First-principles data

## CaMgAg(100) surface (#62), Ca-terminated, with Mg beneath
r²SCAN results
mean in-plane tensile surface stress: 0.8 N/m

## NiAl(110)/LiTaO3(10−10) interface
r²SCAN+rVV10 results
remark: this method failed its lab check
work of separation W_sep: 1.11 J m-2
work of adhesion (lesser of the work of separation and twice the metal surface energy): 1.11 J m-2
equilibrium wetting angle θeq: 116 degrees

## CaPd4ZnSn2 (#166)
r²SCAN results
shortest Pd–Zn bond length: 2.49 Å
shortest Pd–Sn bond length: 2.67 Å
shortest Ca–Pd bond length: 3.08 Å

## Y5O4F7 (C2)
r²SCAN shifted to the HSE06 gap results
n∞: 1.72
ion-clamped dielectric constant: 2.97
RI at 589 nm: 1.74
long-wavelength refractive-index anisotropy: 0.032
refractive-index anisotropy at 589 nm: 0.034
Abbe number: 63

## ZrTa5C5 (#12)
r²SCAN results
formation energy from the elements: -0.74 eV/atom

## Ba4Mg(CN2)4F2 (P21/c)
r²SCAN results
upper limit of the phonon spectrum: 2135 cm-1
maximum longitudinal phonon frequency at the Gamma point: 2135 cm-1
phonon band centre: 466 cm-1
first-moment Debye temperature: 895 K
maximum phonon gap: 698 cm-1
zero-point vibrational energy (ZPVE): 86.7 meV atom⁻¹

## Ca2Ag4InGa3 (#115)
r²SCAN results
shortest Ag–Ga bond length: 2.52 Å
shortest Ag–In bond length: 2.75 Å
shortest Ca–Ag bond length: 3.32 Å

## PbFCl-type lanthanum sulfofluoride(001) surface, S-terminated, with La beneath, from the bulk band edges
r²SCAN results
surface electron affinity: 4.70 eV

## Si36.5Al5.9O9.2N48.4 glass
r²SCAN+rVV10 results
remark: a learned potential made the glass
mass density (ρ): 3.006 g/cm^3
elastic modulus: 232.834 GPa
mean number of nearest neighbours around a cation: 4.051
average nearest-neighbor bond length: 1.753 Å
energy of formation from the elements: -1.354 eV/atom

## Ni9S8 (#225)
r²SCAN + SOC results
μ₀M_spin: 0.22 T

## Au5GeBi2 (Cm)
r²SCAN results
volume-specific absorption cross-section σ_abs/V of a small sphere in H₂O (400–700 nm): 12 μm²/μm³
volume-specific absorption cross-section σ_abs/V of a small sphere in H₂O (700–1350 nm): 3.4 μm²/μm³

## MgO (Fm-3m), Ga on Mg's site next to Na on Mg's site
r²SCAN results
ε(2-/0) − Ev: 5.28 eV